Calculated properties

## IrSi24Ta11 (C2)
r2SCAN results
magnetic moment per formula unit: 0.00 μB

## Co5Cu2 (Immm)
PBEsol results
remark: another spin order may be lower
net magnetic moment: 8.00 μB per formula unit

## B2FeRe (Amm2)
PBEsol results
remark: another spin order may be lower
net moment: 1.43 μB/formula unit

## Co2Fe8Ga (C2/m)
r2SCAN results
total magnetic moment per formula unit: 24.93 μB

## As2Co2FeMn5 (P4_2/mmc)
r2SCAN results
magnetic moment: 0.00 μB per formula unit

## CuMnAu2O6 (C2/c)
r2SCAN+U results
total spin moment: 0.00 μB/formula unit

## AlCoMnRh (F-43m)
r2SCAN results
remark: other calculations of this phase find no net moment
net magnetic moment: 4.31 μB/formula unit

## As3Mo3Rb (P6_3/m)
r2SCAN results
remark: the magnetic order is undecided
total spin moment per formula unit: 0.48 μB

## CoLiMnSb (F-43m)
PBE results
magnetic moment: 4.0 μB per formula unit

## Al4CoCuO8 (F-43m)
PBEsol+SOC results
remark: another spin order may be lower
magnetic moment per formula unit: 3.99 μB

## FeNbRh6 (P4/mmm)
r2SCAN results
magnetic moment: 4.01 μB/formula unit

## Au2Ca5Pt3 (Cmcm)
r2SCAN results
magnetic moment per formula unit: 0.00 μB

## LuN4Nd3 (P4/mmm)
r2SCAN results
remark: 4f moments left out
net moment per formula unit: 0.00 μB

## Ta6Cu8Be15 (Fm-3m)
r2SCAN results
magnetic moment per formula unit: 0.00 μB

## ZrTa2Fe3 (P4/mmm)
SCAN results
net magnetic moment: 2.29 μB/formula unit

## Cs3S4Ta (Cmc2_1)
r2SCAN+rVV10 results
total spin moment per formula unit: 0.00 μB

## Ba2IrO4 (P4/mmm)
r2SCAN results
magnetic moment: 0.00 μB per formula unit

## CaNi2Zn3 (P6/mmm)
PBE results
net moment: 0.00 μB/formula unit

## S3Sb2 (C2/m)
r2SCAN+rVV10 results
net moment per formula unit: 0.00 μB

## ErCuGe (P63mc)
r2SCAN results
remark: 4f moments left out
magnetic moment: 0.00 μB/formula unit

## Au3MgTi2 (P4/mmm)
PBEsol results
remark: another spin order may be lower
magnetic moment: 1.02 μB per formula unit

## CrO4Ta (I4_1md)
r2SCAN+U results
total spin moment per formula unit: 0.00 μB

## Ir2MnZn (Fm-3m)
r2SCAN results
net magnetic moment: 0.00 μB/formula unit

## C3EuN6Na4 (Im-3m)
r2SCAN results
remark: the magnetic order is undecided
net moment: 7.0 μB per formula unit